Calculated properties

- ordered PbSnS1.5Se0.5 (P4mm), (110) surface plane, 8.8 Å thick: HSE06 surface ionization potential 4.42 eV
- (NH4)5KTa6Cl20 (Cm), (010) surface: r2SCAN surface ionization potential 4.31 eV